Computed values

r²SCAN gives zinc metasilicate (Ibam) (remark: elastically unstable) an elastic constant (C44) of 23.4 GPa, an elastic constant (C55) of -11.7 GPa and an elastic constant (C66) of 54.1 GPa. r2SCAN+rVV10 gives C8H12NNaO10 (P-1) an elastic constant (C11) of 32.0 GPa, an elastic constant (C12) of 19.2 GPa, an elastic constant (C13) of 7.2 GPa, an elastic constant (C22) of 40.4 GPa, an elastic constant (C23) of 17.6 GPa and an elastic constant (C33) of 39.2 GPa. r2SCAN+U predicts that NiNbO4 (P2/c) has an elastic constant (C46) of 6.1 GPa. r2SCAN+U gives Mn2P3O10 (P-1) an elastic constant (C11) of 52.4 GPa, an elastic constant (C12) of 35.0 GPa, an elastic constant (C13) of 39.3 GPa, an elastic constant (C22) of 80.8 GPa, an elastic constant (C23) of 47.4 GPa and an elastic constant (C33) of 103 GPa. r²SCAN gives Sr2Ga7Al (P-4m2) an elastic constant (C11) of 92.2 GPa, an elastic constant (C12) of 46.7 GPa, an elastic constant (C13) of 30.9 GPa, an elastic constant (C33) of 128 GPa, an elastic constant (C44) of 30.9 GPa and an elastic constant (C66) of 35.6 GPa. r²SCAN gives CaCo2Ga5 (Immm) an elastic constant (C11) of 116 GPa, an elastic constant (C12) of 56.7 GPa, an elastic constant (C13) of 41.7 GPa, an elastic constant (C22) of 140 GPa, an elastic constant (C23) of 74.1 GPa and an elastic constant (C33) of 133 GPa. r²SCAN predicts that Cu2PdF6 (C2/c) has an elastic constant (C44) of 9.3 GPa, an elastic constant (C55) of 13.0 GPa, an elastic constant (C66) of 34.0 GPa, an elastic constant (C15) of 20.6 GPa, an elastic constant (C25) of 10.6 GPa and an elastic constant (C35) of 11.7 GPa. r²SCAN gives Na5ErMo4O16 (I41/a) an elastic constant (C16) of -7.5 GPa. r²SCAN predicts that YScPt4Al2 (P-6m2) has an elastic constant (C11) of 227 GPa, an elastic constant (C12) of 133 GPa, an elastic constant (C13) of 104 GPa, an elastic constant (C33) of 205 GPa and an elastic constant (C44) of 54.3 GPa. r²SCAN gives sodium trithiocarbonate (C2/c) an elastic constant (C44) of 4.6 GPa, an elastic constant (C55) of 11.9 GPa, an elastic constant (C66) of 6.7 GPa, an elastic constant (C15) of -4.5 GPa, an elastic constant (C25) of -1.4 GPa and an elastic constant (C35) of -1.6 GPa. r2SCAN+rVV10 predicts that Ca8BiSb5 (I-4) has an elastic constant (C16) of -2.7 GPa. r2SCAN+rVV10 gives C18H12Br2 (P21/c) an elastic constant (C11) of 14.9 GPa, an elastic constant (C12) of 11.4 GPa, an elastic constant (C13) of 11.7 GPa, an elastic constant (C22) of 18.1 GPa, an elastic constant (C23) of 11.0 GPa and an elastic constant (C33) of 17.6 GPa. r²SCAN predicts that omeiite (OsAs2) (Pnnm) has an elastic constant (C44) of 92.5 GPa, an elastic constant (C55) of 165 GPa and an elastic constant (C66) of 167 GPa. r2SCAN+U and HSE06 gives Sr2AlVO5 (Ima2) an elastic constant (C11) of 186 GPa, an elastic constant (C12) of 100 GPa, an elastic constant (C13) of 81.0 GPa, an elastic constant (C22) of 246 GPa, an elastic constant (C23) of 85.0 GPa and an elastic constant (C33) of 261 GPa. r²SCAN predicts that Ir4Si5 (P21/m) has an elastic constant (C44) of 84.9 GPa, an elastic constant (C55) of 114 GPa, an elastic constant (C66) of 111 GPa, an elastic constant (C15) of -1.7 GPa, an elastic constant (C25) of 9.9 GPa and an elastic constant (C35) of -0.1 GPa. r2SCAN+U gives WP2O7 (P21) an elastic constant (C46) of -25.8 GPa. r²SCAN predicts that MgAu4Zn2Ga (R-3m) has an elastic constant (C11) of 157 GPa, an elastic constant (C12) of 106 GPa, an elastic constant (C13) of 86.1 GPa, an elastic constant (C33) of 158 GPa, an elastic constant (C44) of 9.5 GPa and an elastic constant (C14) of -10.6 GPa. r²SCAN gives TlC4O2F2 (P-1) an elastic constant (C45) of 1.8 GPa, an elastic constant (C46) of -1.9 GPa and an elastic constant (C56) of -2.0 GPa. r²SCAN gives Zn2GaO2N (Cmc21) an elastic constant (C44) of 54.6 GPa, an elastic constant (C55) of 49.2 GPa and an elastic constant (C66) of 54.6 GPa. r2SCAN+U predicts that Mn2GaCr3O8 (R-3m) has an elastic constant (C11) of 298 GPa, an elastic constant (C12) of 144 GPa, an elastic constant (C13) of 123 GPa, an elastic constant (C33) of 308 GPa, an elastic constant (C44) of 60.3 GPa and an elastic constant (C14) of 20.2 GPa. r²SCAN gives Rh2IrPt2 (Immm) an elastic constant (C44) of 171 GPa, an elastic constant (C55) of 105 GPa and an elastic constant (C66) of 174 GPa. r²SCAN predicts that WCoRuIr (Pmmm) has an elastic constant (C11) of 483 GPa, an elastic constant (C12) of 220 GPa, an elastic constant (C13) of 234 GPa, an elastic constant (C22) of 453 GPa, an elastic constant (C23) of 189 GPa and an elastic constant (C33) of 503 GPa. r2SCAN+rVV10 predicts that KCeTe2 (R-3m) has an elastic constant (C11) of 56.8 GPa, an elastic constant (C12) of 15.8 GPa, an elastic constant (C13) of 19.0 GPa, an elastic constant (C33) of 40.7 GPa, an elastic constant (C44) of 20.4 GPa and an elastic constant (C14) of 8.7 GPa. r²SCAN gives Be2Si2AsP3 (C2) an elastic constant (C11) of 194 GPa, an elastic constant (C12) of 58.8 GPa, an elastic constant (C13) of 37.8 GPa, an elastic constant (C22) of 169 GPa, an elastic constant (C23) of 58.7 GPa and an elastic constant (C33) of 189 GPa.